CsK4ReO6 (C2/m, #12); DFT (r2SCAN); mh* along [101]: 1.9 m₀; m*h,b: 43 m₀; hole eff. mass (2° from [10−1]): 50 m₀
monoclinic calcium gallate, chromium incorporated on the gallium sublattice (Cr(Ga)), 4e site (0.24, 0.06, 0.37); r2SCAN with HSE06 band edges; acceptor ionization energy (1-/0): 4.67 eV; (1-/0) level's depth below the conduction band minimum: 0.21 eV